r2SCAN+U predicts that GaCr2VO6 (space group R3) has a G of 103 GPa, a Young's modulus of elasticity of 270 GPa, a Poisson ratio (ν) of 0.31, a crystallographic density Dx of 5.41 g cm⁻³, a bulk modulus under hydrostatic loading of 232 GPa and a universal elastic anisotropy (AU) of 0.03.